Ti₃PtGa₂ in #123, (001) surface plane, Ti termination above Pt | r2SCAN | vacuum work function: 3.85 eV